- AlB5Sb5As (Pm): GGA-PBEsol formation energy 0.30 eV per atom
- CoNi₁₄As (Amm2): r2SCAN meta-GGA mean Bader basin volume (Co) 10.2 Å³, mean Bader basin volume (Ni) 10.6 Å³, mean Bader basin volume (As) 13.6 Å³
- PdCo₂Sn₄ (R3̄m): PET-OMat-S (machine-learned potential) elastic constant C44 63.08 GPa, Poisson's ratio (Hill average) 0.323, longitudinal speed of sound in a polycrystal 4.263 km/s, transverse speed of sound in a polycrystal 2.180 km/s, elastic Debye temperature 270.8 K
- U₃Co₂Si₇ (Cmmm): r2SCAN meta-GGA largest spin moment within a sphere 2.16 μB
- ScPd₃ (P6₃/mmc): r2SCAN meta-GGA mean Bader charge (Sc) 1.67 e, mean Bader charge (Pd) -0.56 e
- amorphous B54Si46 oxynitride with 25% N: r2SCAN+rVV10 (remark: a learned potential made the glass) mean Born charge (B) 2.13 e, mean Born charge (N) -1.91 e, mean Born charge (O) -1.66 e, mean Born charge (Si) 3.24 e
- Ba₂Sr₂CaTi₅O₁₅ (Pm): r2SCAN meta-GGA energy above hull 17 meV/atom, cohesive energy 6.45 eV/atom, density 5.23 g/cm³
- Ca₅Au₆Zn (Immm): r2SCAN meta-GGA width of hyperbolic range 0.00 eV, mean interband ε2 from 800 to 2500 nm 32
- Bi₂(SO₄)(TeO₃)₂ (C2/c), n-type carriers: r2SCAN + SOC Seebeck coefficient at 900 K (doping 1e+18 per cm³) -772 μV/K, Seebeck coefficient at 900 K (doping 1e+19 per cm³) -574 μV/K, Seebeck coefficient at 900 K (doping 1e+20 per cm³) -375 μV/K, Seebeck coefficient at 900 K (doping 1e+21 per cm³) -176 μV/K
- Rb₂CdNpO₆ (Fm3̄m): r2SCAN meta-GGA interband ε2 (3 eV) 6.7, interband ε2 (5 eV) 7.3
- Hf₂PdZn₃ (Fmmm): r2SCAN meta-GGA permittivity at 633 nm (ε1) -4.5, permittivity at 633 nm (ε2) 22
- ZnUSbO₆ (P3̄1c): r2SCAN+U shifted to the HSE06 gap onset of direct absorption at 1 per μm 4.24 eV, calculated onset above band gap 0.66 eV, onset of direct absorption at 10 per μm 4.80 eV, direct absorption at 589 nm 0.00 per μm, efficiency of an ideal solar cell 0.5 μm thick by direct absorption 0.0 %
- orthorhombic magnesium germanium nitride (010)/tetragonal InGaP₂(112) [zincblende (110)] heterojunction: r2SCAN+rVV10 with HSE06 band edges valence offset (film less substrate) -1.73 eV, conduction offset (film less substrate) 0.65 eV
- Sc₃Au (Pnma): r2SCAN meta-GGA interband ε2 (3 eV) 12, interband ε2 (5 eV) 3.8
- PTe (I4/mmm): HSEsol (remark: without LO-TO splitting) highest zone-center phonon 408 cm⁻¹
- B₃PAsSb (Cm), +1.6% uniaxial strain along [100], other dimensions held: r2SCAN meta-GGA mean distance to the nearest neighbour 2.041 Å, shortest distance from Sb to its first shell of neighbours 2.218 Å, longest distance from Sb to its first shell of neighbours 2.304 Å